Computed values

Formula & Space group & Case & Functional & Remark & Result \\
\hline
CaAgPO4 & Cmcm & (010) surface, ending in half a plane of O over Ag & r2SCAN meta-GGA & - & isotropic surface stress f (tensile positive) 1.9 N/m \\
Cs3Ag2I & P4/mmm & - & rev-vdW-DF2 & - & minimum optical phonon frequency ω$_{min}$ at the Γ point (imaginary modes negative) 29.46 cm^-1 \\
aluminum vanadium oxide (AlV$_{3}$O$_{9}$) & C2/c & Si$_\text{Al}$ & r2SCAN with HSE06 band edges & further charges may be stable & emission FWHM at room temperature for hole capture in charge state 0 0.54 eV \\
AgGa(SO$_{4}$)$_{2}$ & C2/m & - & HSE06 hybrid DFT & - & clamped-ion dielectric permittivity ε(∞) 2.61; lowest zone-centre optical mode frequency 22 cm^-1; highest optical phonon frequency for q → 0 including the nonanalytic term 1315 cm^-1 \\